Calculated properties

With r2SCAN, we obtain for tetragonal AlAsO4 (I-4) an Al-site Vzz of 0.26 ×10²¹ V/m², an Al-site field-gradient asymmetry parameter of 0.00, an absolute value of eQV_zz/h at the aluminum nucleus of 0.935 MHz, a highest NQR transition frequency for Al of 0.280 MHz, an As-site Vzz of -0.28 ×10²¹ V/m² and an As-site field-gradient asymmetry parameter of 0.00.